O6PuRb3Tl2 in C2/m by r²SCAN → unit cell volume (Z = 2) 481.0 Å³